Formula  Space group  Case  Functional  Remark  Result
rhombohedral InAlO2  No. 166  -  DFT (r2SCAN)  -  bulk modulus 168 GPa
La6AsSe3S2  C2/m  -  r2SCAN+rVV10  metallic, and in good metals electrons carry most of the heat  bulk over shear modulus 1.91; longitudinal sound speed 4.66 km/s; transverse sound speed 2.59 km/s; mean sound speed 2.88 km/s; Debye temperature 285 K; minimum lattice thermal conductivity 0.60 W/(m K)
hexagonal gallium monotelluride  No. 194  valence-band holes  HSE06+SOC  -  Seebeck coefficient at 300 K (doping 1e+18 per cm³) 350 μV/K; Seebeck coefficient at 300 K (doping 1e+19 per cm³) 170 μV/K; Seebeck coefficient at 300 K (doping 1e+20 per cm³) 54 μV/K
FeRhIrGa  F-43m  -  DFT (r2SCAN)  -  calculated band gap with spin-orbit coupling 0.00 eV
diamond-cubic germanium  No. 227  oxygen interstitial  hybrid DFT (HSE06)  shallow levels aren't counted  only stable charge 0 e
dolomite (calcium magnesium dicarbonate)  -  calcium-site promethium  hybrid DFT (HSE06)  4f levels left out  transition level above valence band (-2/-3) 6.86 eV; transition level below conduction band (-2/-3) 0.35 eV
monoclinic Ti3WO8  No. 6  -  r2SCAN+U  -  magnetic moment 0.00 μB per atom
orthorhombic Ir3Zn  No. 65  -  rVV10  -  volume 14.9 Å³ per atom